Calculated properties

With r2SCAN, we obtain for CaAu5Ga (I-4m2) a conventional cell volume of 267.3 Å³ and a number of atoms in the cell of 14.
Calculations on Mg2P2O7·3H2O (P1) with r2SCAN yield a conventional cell volume (20 atoms) of 169.2 Å³ and a volume per atom of 8.460 Å³.
Calculations on InSbTe3 (P21/m) with r²SCAN+rVV10 yield a conventional cell volume (10 atoms) of 323.3 Å³.
With r2SCAN, we obtain for Hf3TiRh4Si4 (Pm) a conventional cell volume of 183.8 Å³ and a number of atoms in the cell of 12.
With r²SCAN+rVV10, we obtain for Ta₂CS₂ (P6₃mc) a conventional cell volume (10 atoms) of 159.8 Å³.
With r2SCAN, we obtain for HfTa3N4 (P-6m2) a conventional cell volume of 88.24 Å³ and a number of formula units Z of 1.
Calculations on SrCa₃Co (P2₁/m) with r2SCAN yield a conventional cell volume (10 atoms) of 385.4 Å³.
With B1WC, we obtain for LaInS₂ (R3̄m) a conventional cell volume (hexagonal axes) of 333.1 Å³ and a number of atoms in the cell of 12.